First-principles data

cobalt manganese sulfide (CoMn$_2$S$_4$) [Fd-3m, cubic]; r2SCAN meta-GGA; magnetic moment 5.00 μB/formula unit
F$_3$N$_3$O$_2$Zr$_4$ [P1, triclinic]; r2SCAN+D4; total spin moment per formula unit 0.00 μB